DFT results

r2SCAN+U+rVV10 run on C4H20Cl4CoN2O4 (#2) finished: Co quadrupolar coupling constant CQ (absolute value) = 113 MHz, max. NQR freq. (Co) = 23.2 MHz
r²SCAN run on TaNiPt (Ama2) finished: Ni quadrupolar coupling constant CQ (absolute value) = 11.0 MHz, max. NQR freq. (Ni) = 5.52 MHz